At the PBEsol level, Li3PtTl (space group R3m) shows a unit-cell volume (hexagonal axes) of 239.6 Å³ and a number of atoms in the cell of 15.